r2SCAN+rVV10 run on Ti2GaC (0001) [P63/mmc]/NdScO3 (100) [Pnma] interface (remark: this method failed a lab check: work of separation) finished: work of separation = 2.45 J m-2
r2SCAN+U run on monoclinic NaCo(HCO2)3 [C2, #5] finished: E_hull = 120 meV atom⁻¹, volumetric mass density = 1.98 g/cm^3
r2SCAN run on Y6S5 [C2/m] finished: interband ε_2 at 3 eV = 3.5, interband ε_2 at 5 eV = 2.6
r2SCAN run on tetragonal GdCo2B2 [I4/mmm, #139] finished: net magnetic moment μ = 1.41 μ_B/atom [experimental value: saturation moment per atom 1.28 μB]
HSE06 run on orthorhombic NaAs3O4I2 [Amm2, #38] finished: a-axis length = 5.167 Å, unit-cell parameter b = 5.217 Å, c = 13.28 Å, volumetric mass density = 5.248 g/cm^3, nearest-neighbor distance averaged over all atoms = 2.258 Å, shortest O–neighbor distance in the first coordination shell = 1.928 Å
PET-OMAD-S (machine-learned potential) run on CsKZnSn [Ama2] finished: V/N = 38.3 Å^3/atom
r2SCAN run on tetragonal Mg2InGa9 [P4/mmm, #123] finished: resistivity–mean free path product along the worst axis = 10.1 ×10⁻¹⁶ Ω m²
r2SCAN run on rhombohedral Sc4PtZnAlGa [R3m, #160] finished: theoretical band gap = 0.00 eV
r2SCAN run on monoclinic AgRh(SO4)2 [C2/m, #12] finished: principal EFG component V_zz at the Ag site = -4.77 ×10²¹ V/m², η of the EFG at Ag = 0.46, principal EFG component V_zz at the Rh site = 2.20 ×10²¹ V/m², η of the EFG at Rh = 0.22, principal EFG component V_zz at the S site = -2.79 ×10²¹ V/m², η of the EFG at S = 0.14
r2SCAN run on monoclinic TaPd2Au6 [C2/m, #12] finished: interband ε_2 at 0.5 eV = 67, interband ε_2 at 0.75 eV = 40, interband ε_2 at 1 eV = 28, interband ε_2 at 1.25 eV = 27, interband ε_2 at 1.5 eV = 26, interband ε_2 at 2 eV = 26
r2SCAN run on orthorhombic Mg3ZrRh3 [Cmmm, #65] finished: plasma frequency = 3.62 eV, Fermi velocity v_F (rms) = 5.23 ×10⁵ m/s, product of electrical resistivity ρ and carrier mean free path λ = 20.6 ×10⁻¹⁶ Ω m², lowest free-carrier plasma energy = 3.40 eV, maximum plasma energy ħω_p = 3.80 eV, ρλ product along the best axis = 18.0 ×10⁻¹⁶ Ω m²
r2SCAN with HSE06 band edges run on BaZnP2O7 [P-1], interstitial O (remark: further charges may be stable) finished: unpaired-electron count n_unp at a net charge of +1 = 1, unpaired-electron count n_unp at a net charge of 0 = 0.00, unpaired-electron count n_unp at a net charge of -2 = 0.00
r2SCAN run on tetragonal In5PAs4 [I-4m2, #119], +1.2% equibiaxial strain in (001) finished: strain-induced change in total energy = 1.991 meV atom⁻¹, direction-averaged in-plane stress σ_ip (positive for tension) = 0.940 GPa
r2SCAN+U run on LiMn2Cr3O8 [R3m] finished: Cr quadrupolar coupling constant C_Q (absolute value) = 11.5 MHz, highest-frequency Cr NQR line = 6.04 MHz
r2SCAN+rVV10 run on hexagonal VMo3Se8 [P-6m2, #187] (remark: may be too low, without LO-TO splitting) finished: highest phonon frequency ω_max = 360 cm⁻¹
r2SCAN+rVV10 run on ZnS (10-10) [P63mc] [4H polytype]/Cu3AsS4 (010) [Pmn21] interface finished: work of separation = 0.614 J m-2, shortest nearest-neighbor distance across the interface = 2.28 Å, interfacial dipole = 0.251 eV